DFT results

formula	space group	functional	result
C24H16Cu4N30	P-1	r²SCAN+rVV10	unit cell volume (74 atoms) 794.0 Å³
Mg2Pb3GeSn2Te8	C2/m	r²SCAN	cell volume 1000 Å³; number of atoms in the cell 32
CdCl2-type Br2Cd	-	r²SCAN+D3(BJ)	conventional cell volume (hexagonal axes, 9 atoms) 261.0 Å³; volume per atom 29.00 Å³
ordered Ba0.75Sr0.25Sn2	Pmn21	PET-OMAD-S (machine-learned potential)	conventional cell volume 813.6 Å³; number of atoms in the cell 24; volume per atom 33.90 Å³